DFT results

Task: estimate the r2SCAN meta-GGA result for RuV₂N (No. 194).
Answer: nearest-neighbour bond length d(V–N) 1.98 Å and nearest-neighbour bond length d(V–Ru) 2.65 Å

Q: What does r2SCAN+U+rVV10 give for Mn2GeCl6 (C2/m)?
A: The nearest-neighbour bond length d(Mn–Cl) is 2.51 Å and the nearest-neighbour bond length d(Ge–Cl) is 2.66 Å.

Task: estimate the r2SCAN+rVV10 result for Tl2MnTe2 (Ibam).
Answer: nearest-neighbour bond length d(Mn–Te) 2.73 Å and nearest-neighbour bond length d(Tl–Te) 3.37 Å

Q: What does r2SCAN meta-GGA give for Ca4NiCu (C2/c)?
A: The nearest-neighbour bond length d(Ca–Ni) is 2.87 Å and the nearest-neighbour bond length d(Ca–Cu) is 2.97 Å.

Task: estimate the r2SCAN meta-GGA result for PrCe₂Na₃S₆ (No. 12).
Answer: nearest-neighbour bond length d(Ce–S) 2.86 Å, nearest-neighbour bond length d(Pr–S) 2.87 Å and nearest-neighbour bond length d(Na–S) 2.97 Å

Task: estimate the r2SCAN meta-GGA result for Sn₅Ni₃Sr₂ (No. 72).
Answer: nearest-neighbour bond length d(Ni–Sn) 2.55 Å and nearest-neighbour bond length d(Sr–Sn) 3.19 Å

Q: What does r2SCAN meta-GGA give for Pt₂PdCaB (No. 123)?
A: The nearest-neighbour bond length d(Pt–B) is 2.10 Å, the nearest-neighbour bond length d(Pd–B) is 2.23 Å and the nearest-neighbour bond length d(Ca–Pd) is 2.97 Å.

Q: What does r2SCAN meta-GGA give for RbOH (Cmc21)?
A: The nearest-neighbour bond length d(O–H) is 0.97 Å and the nearest-neighbour bond length d(Rb–O) is 2.84 Å.

Q: What does r2SCAN+rVV10 give for AlGa₄Sb₅ (No. 160)?
A: The nearest-neighbour bond length d(Ga–Sb) is 2.64 Å and the nearest-neighbour bond length d(Al–Sb) is 2.65 Å.

Task: estimate the r2SCAN meta-GGA result for GaZn₂Cu (No. 123).
Answer: nearest-neighbour spacing d(Zn–Zn) 2.48 Å and nearest-neighbour bond length d(Cu–Ga) 2.58 Å

Q: What does r2SCAN+rVV10 give for NbCrS₅ (No. 11)?
A: The nearest-neighbour spacing d(S–S) is 2.06 Å, the nearest-neighbour bond length d(Cr–S) is 2.31 Å and the nearest-neighbour bond length d(Nb–S) is 2.50 Å.

Q: What does r2SCAN+U+rVV10 give for FeRbCs₂Cl₆ (No. 225)?
A: The nearest-neighbour bond length d(Fe–Cl) is 2.39 Å, the nearest-neighbour bond length d(Rb–Cl) is 3.03 Å and the nearest-neighbour bond length d(Cs–Cl) is 3.85 Å.

Q: What does r2SCAN meta-GGA give for Ba₅Re₃O₁₈N (No. 185)?
A: The nearest-neighbour bond length d(N–O) is 1.25 Å, the nearest-neighbour bond length d(Re–O) is 1.74 Å and the nearest-neighbour bond length d(Ba–O) is 2.67 Å.

Q: What does r2SCAN meta-GGA give for KAg2PtF8 (P-1)?
A: The nearest-neighbour bond length d(Pt–F) is 1.95 Å, the nearest-neighbour bond length d(Ag–F) is 2.18 Å and the nearest-neighbour bond length d(K–F) is 2.60 Å.

Q: What does r2SCAN meta-GGA give for Au₃Cu₂Pd₂ (No. 12)?
A: The nearest-neighbour bond length d(Pd–Cu) is 2.65 Å, the nearest-neighbour bond length d(Pd–Au) is 2.75 Å and the nearest-neighbour spacing d(Au–Au) is 2.76 Å.

Task: estimate the r2SCAN+U result for PdCoBi₂O₆ (No. 14).
Answer: nearest-neighbour bond length d(Pd–O) 2.02 Å, nearest-neighbour bond length d(Co–O) 2.07 Å and nearest-neighbour bond length d(Bi–O) 2.29 Å